CuCoGe in P$\bar{6}$2m, hexagonal | GGA-PBEsol | unit cell volume: 109.4 Å³ | number of formula units Z: 3
AgCu$_{2}$Bi$_{4}$ in R$\bar{3}$m, rhombohedral | r²SCAN | unit cell volume (hexagonal axes): 517.8 Å³ | number of atoms in the cell: 21 | volume per atom: 24.66 Å³
TiRhSb in P4/nmm, tetragonal | r2SCANh | unit cell volume (6 atoms): 104.9 Å³
NiCuAl$_{2}$ in P3m1, trigonal | OFR2 | unit cell volume (Z = 1): 51.94 Å³ | volume per atom: 12.98 Å³
KMoN$_{2}$ in C2/c, monoclinic | r2SCAN+rVV10 | unit cell volume (32 atoms): 573.1 Å³
LaSmTa$_{2}$O$_{8}$ in P2$_{1}$, monoclinic | r²SCAN | unit cell volume (Z = 2): 319.0 Å³
Cd$_{4}$Se$_{3}$S in Pm$\bar{3}$m, cubic | LDA | unit cell volume: 170.5 Å³ | number of atoms in the cell: 8
CsNpPuCl$_{6}$ in C2/c, monoclinic | r2SCAN+rVV10 | unit cell volume (36 atoms): 1326 Å³ | volume per atom: 36.84 Å³